First-principles data

Q: What does r2SCAN+rVV10 give for rhombohedral RbTmS2(0001) grown on cubic GaAs(111)B?
A: The work of separation is 0.602 J/m², the shortest distance across is 2.23 Å and the interface dipole is -4.87 eV.

Q: What does r2SCAN+rVV10 give for cubic Al(100) grown on orthorhombic Y3Ge5(001)?
A: The work of separation is 2.14 J/m², the shortest distance across is 2.62 Å and the contact potential is 0.0297 eV.

Task: estimate the r2SCAN+rVV10 result for orthorhombic IrGe(001) grown on cubic LuRh2(100).
Answer: work of separation 3.45 J/m², shortest distance across 2.34 Å and contact potential 1.31 eV

Task: estimate the r2SCAN+rVV10 result for cubic Pd3Sn(110) grown on monoclinic BaTi2O5(10-1) (remark: this method failed a lab check: work of separation).
Answer: work of separation 1.26 J/m²